Si2CN4(100)/Ru(0001) interface by r²SCAN+rVV10 (remark: this method missed its lab check) → electronic permittivity of the film along the normal 2.89